Simulation summary

crystal & symmetry & theory & result \\
\hline
Li$_3$LaSbAs & P2/m, #10 & DFT-r2SCAN & density 4.64 g/cm³; energy above competing phases 19 meV/atom; cohesive energy 3.44 eV/atom \\
Ba4PtS3 & P4/mmm & DFT-r2SCAN & formation energy -2.0 eV/atom \\
Sr$_3$CoPdO$_5$ & C222$_1$, #20 & r2SCAN+U & largest atomic moment 2.42 μB; magnetisation 0.00 T; lead of parallel spins over the best other order -32 meV per magnetic atom \\
ordered In$_{0.5}$Al$_{0.5}$As$_{0.25}$P$_{0.75}$ & Pc, #7 & DFT-HSE06 & theoretical band gap 2.3 eV \\